cubic Mg₈Sn₄Bi (Pm3̄m) by r²SCAN => cell volume 338.4 Å³, number of formula units Z 1